DFT results

compound, symmetry, method, result
C8H10O3, P21, r2SCAN + spin-orbit coupling, energy separation of the spin-split valence bands 0.00 meV; SOC-induced conduction-band spin splitting 0.00 meV
Ca4SiP4, P-43n, r2SCAN + spin-orbit coupling, energy separation of the spin-split valence bands 0.00 meV; SOC-induced conduction-band spin splitting 0.00 meV
rhombohedral KYPo2, "R-3m, no. 166", r2SCAN + spin-orbit coupling, energy separation of the spin-split valence bands 0.00 meV; linear-in-k valence-band spin-splitting parameter 0.00 eV Å; SOC-induced conduction-band spin splitting 0.00 meV; spin-splitting parameter α of the conduction band 0.00 eV Å
C14H9MnO7, P-1, r2SCAN + spin-orbit coupling, energy separation of the spin-split valence bands 0.00 meV; linear-in-k valence-band spin-splitting parameter 0.00 eV Å; SOC-induced conduction-band spin splitting 0.00 meV; spin-splitting parameter α of the conduction band 0.00 eV Å
orthorhombic RaPb(SO4)2, "Pmc21, no. 26", r2SCAN + spin-orbit coupling, energy separation of the spin-split valence bands 9 meV; SOC-induced conduction-band spin splitting 3 meV; spin-splitting parameter α of the conduction band 0.10 eV Å
rhombohedral Na2LiAcBr6, "R3, no. 146", r2SCAN + spin-orbit coupling, energy separation of the spin-split valence bands 0.00 meV; SOC-induced conduction-band spin splitting 0.00 meV
monoclinic K2Be(SeO4)2·2H2O, "P21/c, no. 14", r2SCAN + spin-orbit coupling, energy separation of the spin-split valence bands 0.00 meV; linear-in-k valence-band spin-splitting parameter 0.00 eV Å; SOC-induced conduction-band spin splitting 0.00 meV; spin-splitting parameter α of the conduction band 0.00 eV Å
tetragonal ScGe2TaO8, "I-4m2, no. 119", r2SCAN + spin-orbit coupling, energy separation of the spin-split valence bands 0.00 meV; SOC-induced conduction-band spin splitting 20 meV; spin-splitting parameter α of the conduction band 0.24 eV Å
rhombohedral SrGa2As2O7, "R32, no. 155", r2SCAN + spin-orbit coupling, energy separation of the spin-split valence bands 0.00 meV; SOC-induced conduction-band spin splitting 5 meV
tetragonal SrBi2O4, "I41, no. 80", r2SCAN + spin-orbit coupling, energy separation of the spin-split valence bands 16 meV; SOC-induced conduction-band spin splitting 98 meV; spin-splitting parameter α of the conduction band 0.33 eV Å
triclinic Sr4TiN4, "P-1, no. 2", r2SCAN + spin-orbit coupling, energy separation of the spin-split valence bands 0.00 meV; linear-in-k valence-band spin-splitting parameter 0.00 eV Å; SOC-induced conduction-band spin splitting 0.00 meV; spin-splitting parameter α of the conduction band 0.00 eV Å
C8H5BrO4, P-1, r2SCAN + spin-orbit coupling, energy separation of the spin-split valence bands 0.00 meV; linear-in-k valence-band spin-splitting parameter 0.00 eV Å; SOC-induced conduction-band spin splitting 0.00 meV; spin-splitting parameter α of the conduction band 0.00 eV Å
triclinic C14H13N5O5, "P-1, no. 2", r2SCAN + spin-orbit coupling, energy separation of the spin-split valence bands 0.00 meV; linear-in-k valence-band spin-splitting parameter 0.00 eV Å; SOC-induced conduction-band spin splitting 0.00 meV; spin-splitting parameter α of the conduction band 0.00 eV Å
triclinic Hf2ON2, "P1, no. 1", r2SCAN + spin-orbit coupling, energy separation of the spin-split valence bands 12 meV; SOC-induced conduction-band spin splitting 20 meV
PtInF7, P21/c, r2SCAN + spin-orbit coupling, energy separation of the spin-split valence bands 0.00 meV; linear-in-k valence-band spin-splitting parameter 0.00 eV Å; SOC-induced conduction-band spin splitting 0.00 meV; spin-splitting parameter α of the conduction band 0.00 eV Å
monoclinic Si2SeS3, "Cm, no. 8", r2SCAN + spin-orbit coupling, energy separation of the spin-split valence bands 11 meV; SOC-induced conduction-band spin splitting 4 meV